Simulation summary

We ran PBEsol+DMFT on Ta2NbSn3Se6 (P-62m) and found that its electronic specific heat coefficient Cel/T is 14.62 mJ/(mol K²).
We ran r2SCAN meta-GGA on tetragonal Ti3Co2Ni (P4/mmm) and found that its E_above_hull is 31 meV/atom, its E_coh is 5.07 eV/atom, its density of states at the Fermi level is 0.93 per eV per atom, its γ_band is 13.20 mJ/(mol K²) and its density ρ is 6.64 g/cm³.
We ran PET-OMat, harmonic, at constant volume, on a structure that the potential relaxed and DFT didn't on orthorhombic Cr2SnSe5 (Cmc2_1) and found that its constant-volume heat capacity CV at 298 K (MLIP, harmonic approximation) is 190.4 J/(mol K).
We ran PBEsol+DMFT on the (100) surface of HfTi2Si2 (P4/mbm) (6.9 Å film) and found that its electronic specific heat coefficient Cel/T is 15.050 mJ/(mol K²).